Simulation summary

Compound & Symmetry & Case & Method & Remark & mh* (harmonic average over directions) [m_e] \\
\hline
orthorhombic CaSn2Te3 & Immm, no. 71 & - & LDA & doubtful & 0.110 \\
delafossite YCuO2 & R-3m, no. 166 & +3% biaxial strain in the (0001) plane, other dimensions held & OFR2 & doubtful & 1.739 \\